First-principles data

1. La5ScO9 (Cm): HSE unit-cell volume (Z = 2) 478.0 Å³
2. Pb4TeSSe2 (I4/mmm): LAK unit-cell volume (16 atoms) 514.2 Å³, volume per atom 32.14 Å³
3. Ir2ZrSn (P63/mmc): r²SCAN volume of the conventional unit cell 145.8 Å³, number of atoms in the cell 8, volume per atom 18.22 Å³
4. cubic AlAs: r²SCAN unit cell volume (Z = 4) 183.1 Å³